Simulation summary

We ran r²SCAN on cubic Ti3GaH (space group Pm-3m, no. 221) and found that its nearest neighbours (Ti–H) is 2.02 Å and its nearest neighbours (Ti–Ga) is 2.85 Å. We ran r2SCAN+rVV10 on trigonal CeHgI6 (space group P-31m, no. 162) and found that its nearest neighbours (Ce–I) is 3.03 Å and its nearest neighbours (Hg–I) is 3.03 Å. We ran r²SCAN on tetragonal Ca2MgRh2 (space group P4/mbm, no. 127) and found that its nearest neighbours (Rh–Rh) is 2.60 Å, its nearest neighbours (Mg–Rh) is 2.73 Å and its nearest neighbours (Ca–Rh) is 2.93 Å. When LBO (LiB3O5) (space group Pna2_1, no. 33) is calculated with r²SCAN, the nearest neighbours (B–O) is 1.35 Å and the nearest neighbours (Li–O) is 1.99 Å. When monoclinic C11H18O3S2 (space group C2, no. 5) is calculated with r2SCAN+rVV10, the nearest neighbours (C–H) is 1.09 Å, the nearest neighbours (C–O) is 1.21 Å, the nearest neighbours (C–C) is 1.52 Å and the nearest neighbours (C–S) is 1.81 Å. We ran r²SCAN on monoclinic SrSeO3 (space group P2_1/m, no. 11) and found that its nearest neighbours (Se–O) is 1.70 Å and its nearest neighbours (Sr–O) is 2.62 Å. When MgRh3Ga2 (space group P-3m1) is calculated with r²SCAN, the nearest neighbours (Rh–Ga) is 2.57 Å and the nearest neighbours (Mg–Rh) is 2.61 Å. We ran r²SCAN on tetragonal Y5Ru4Rh (space group P4/mmm, no. 123) and found that its nearest neighbours (Y–Ru) is 2.91 Å and its nearest neighbours (Y–Rh) is 2.96 Å. We ran r²SCAN on orthorhombic SrNiCuAl5 (space group Imm2, no. 44) and found that its nearest neighbours (Ni–Al) is 2.28 Å, its nearest neighbours (Cu–Al) is 2.36 Å and its nearest neighbours (Sr–Cu) is 3.23 Å. We ran r2SCAN+U on triclinic BaMn3Ti18O38 (space group P-1, no. 2) and found that its nearest neighbours (Ti–O) is 1.84 Å, its nearest neighbours (Mn–O) is 2.02 Å and its nearest neighbours (Ba–O) is 2.80 Å. We ran r²SCAN on Li3Ni2H7 (space group I4/mmm) and found that its nearest neighbours (Ni–H) is 1.59 Å and its nearest neighbours (Li–H) is 1.95 Å. When monoclinic Ni2RhIr (space group Cm, no. 8) is calculated with r²SCAN, the nearest neighbours (Ni–Ir) is 2.55 Å and the nearest neighbours (Ni–Rh) is 2.55 Å. When tetragonal CrTiMoO6 (space group P4_2nm, no. 102) is calculated with r2SCAN+U, the nearest neighbours (Ti–O) is 1.91 Å, the nearest neighbours (Mo–O) is 1.93 Å and the nearest neighbours (Cr–O) is 1.96 Å. When orthorhombic Sb6O7(SO4)2 (space group Ccc2, no. 37) is calculated with r²SCAN, the nearest neighbours (O–S) is 1.46 Å and the nearest neighbours (Sb–O) is 1.99 Å. When orthorhombic NaBi(CO3)2 (space group Pmc2_1, no. 26) is calculated with r²SCAN, the nearest neighbours (C–O) is 1.28 Å, the nearest neighbours (Bi–O) is 2.23 Å and the nearest neighbours (Na–O) is 2.31 Å. We ran r²SCAN on trigonal Sr3Ag2Zn2P4 (space group P-3m1, no. 164) and found that its nearest neighbours (Zn–P) is 2.46 Å, its nearest neighbours (Ag–P) is 2.48 Å and its nearest neighbours (Sr–P) is 3.11 Å. When monoclinic Ba4IrAg3 (space group Pm, no. 6) is calculated with r²SCAN, the nearest neighbours (Ag–Ag) is 2.84 Å, the nearest neighbours (Ir–Ag) is 2.94 Å, the nearest neighbours (Ba–Ir) is 3.25 Å and the nearest neighbours (Ba–Ag) is 3.27 Å. We ran r2SCAN+rVV10 on monoclinic KNdSiSe4 (space group P2_1, no. 4) and found that its nearest neighbours (Si–Se) is 2.24 Å, its nearest neighbours (Nd–Se) is 2.98 Å and its nearest neighbours (K–Se) is 3.32 Å. We ran r²SCAN on tetragonal HfIrPtZn (space group I-4m2, no. 119) and found that its nearest neighbours (Hf–Ir) is 2.76 Å, its nearest neighbours (Hf–Pt) is 2.76 Å and its nearest neighbours (Ir–Zn) is 2.76 Å. When orthorhombic TiW3 (space group Immm, no. 71) is calculated with r²SCAN, the nearest neighbours (W–W) is 2.71 Å and the nearest neighbours (Ti–W) is 2.73 Å. We ran r2SCAN+U+rVV10 on orthorhombic NaMn2Cl5 (space group Cmcm, no. 63) and found that its nearest neighbours (Mn–Cl) is 2.27 Å and its nearest neighbours (Na–Cl) is 2.63 Å. We ran r²SCAN on orthorhombic Mg3Ti2O7 (space group Cmc2_1, no. 36) and found that its nearest neighbours (Ti–O) is 1.89 Å and its nearest neighbours (Mg–O) is 2.00 Å. We ran r²SCAN on Mg2Pd6Au (space group P42/mnm) and found that its nearest neighbours (Mg–Pd) is 2.73 Å and its nearest neighbours (Pd–Au) is 2.79 Å. When TlOsBr6 (space group C2/c) is calculated with r2SCAN+rVV10, the nearest neighbours (Os–Br) is 2.46 Å and the nearest neighbours (Tl–Br) is 3.29 Å.